Computed values

| Crystal | Space group | Theory | Conventional cell volume [Å³] | Number of formula units Z |
|---|---|---|---|---|
| VOF₂ | I4₁ | r²SCAN+U | 519.7 | 8 |